* P5 Sc1 [No. 11]: r2SCAN meta-GGA conduction-band density of states effective mass 0.67 mₑ, hole density-of-states effective mass 1.02 mₑ, average hole effective mass (r2SCAN) 0.71 mₑ, minimum CB to CB+1 separation ΔE_min around the CBM 0.51 eV, electron effective mass in the lightest direction 0.34 mₑ, maximum directional electron effective mass 0.53 mₑ
* ordered MgSe0.2S0.8 [No. 166]: r2SCAN meta-GGA conduction-band density of states effective mass 0.75 mₑ, hole density-of-states effective mass 2.57 mₑ, minimum CB to CB+1 separation ΔE_min around the CBM 0.75 eV, electron effective mass in the lightest direction 0.35 mₑ, maximum directional electron effective mass 0.36 mₑ, absolute CBM offset between spin channels 0.00 eV
* Hf3 Ni1 Se6 [No. 185]: r2SCAN+rVV10, without spin-orbit coupling, at 300 K conduction-band density of states effective mass 1.33 mₑ, hole density-of-states effective mass 0.71 mₑ